Calculated properties

ZnTlSb (Pnma) was studied in r²SCAN shifted to the HSE06 gap + spin-orbit coupling, where its refractive index at long wavelengths equals 6.23, its electronic permittivity equals 38.8, its refractive index at 589 nm equals 5.78, its birefringence at long wavelengths equals 1.111, its birefringence at 589 nm equals 0.988 and its onset of direct absorption at 1 per μm equals 0.51 eV.
Within r²SCAN+U shifted to the HSE06 gap, MnMgK2F6 (Fm-3m, cubic) is found to have a refractive index at long wavelengths of 1.44, an electronic permittivity of 2.07, a refractive index at 589 nm of 1.45, a Abbe number of 100, an onset of direct absorption at 1 per μm of 7.64 eV and a calculated onset above band gap of 1.92 eV.
Within r²SCAN shifted to the HSE06 gap, TlPmSe2O8 (C2/m, monoclinic) is found to have a refractive index at long wavelengths of 1.71, an electronic permittivity of 2.93, a refractive index at 589 nm of 1.74, a birefringence at long wavelengths of 0.041, a birefringence at 589 nm of 0.043 and a Abbe number of 40.
Pu3CaK4O12 (Im-3m, cubic) was studied in r²SCAN shifted to the HSE06 gap, where its refractive index at long wavelengths equals 2.25, its electronic permittivity equals 5.04, its refractive index at 589 nm equals 2.70, its onset of direct absorption at 1 per μm equals 2.32 eV, its calculated onset above band gap equals 0.22 eV and its onset of direct absorption at 10 per μm equals 2.34 eV.
Within r²SCAN+rVV10 shifted to the HSE06 gap, (C12H14N2)Br2 (P-1, triclinic) is found to have a refractive index at long wavelengths of 1.79, an electronic permittivity of 3.21, a refractive index at 589 nm of 1.85, a birefringence at long wavelengths of 0.271, a birefringence at 589 nm of 0.292 and a Abbe number of 17.
OsBr5Cl (P-1, triclinic) was studied in r²SCAN+rVV10 shifted to the HSE06 gap, where its refractive index at long wavelengths equals 3.15, its electronic permittivity equals 9.95, its refractive index at 589 nm equals 3.25, its birefringence at long wavelengths equals 1.490, its birefringence at 589 nm equals 1.821 and its onset of direct absorption at 1 per μm equals 0.79 eV.
C9H10N2O4S (P21, monoclinic) was studied in r²SCAN+rVV10 shifted to the HSE06 gap, where its refractive index at long wavelengths equals 1.74, its electronic permittivity equals 3.01, its refractive index at 589 nm equals 1.77, its birefringence at long wavelengths equals 0.104, its birefringence at 589 nm equals 0.113 and its Abbe number equals 31.
Ba2UO10P2 (P-1, triclinic) was studied in r²SCAN shifted to the HSE06 gap, where its refractive index at long wavelengths equals 1.72, its electronic permittivity equals 2.96, its refractive index at 589 nm equals 1.75, its birefringence at long wavelengths equals 0.072, its birefringence at 589 nm equals 0.067 and its Abbe number equals 39.